formula; symmetry; theory; volume of the conventional unit cell (Z = 4) [Å³]; volume per atom [Å³]
SnZnRhRu; F4̄3m, #216; hybrid DFT (HSE06); 236.3; 14.77